With r²SCAN+U, we obtain for MgV2O5 (Cmcm) a net magnetization of 0.00 Bohr magnetons per atom.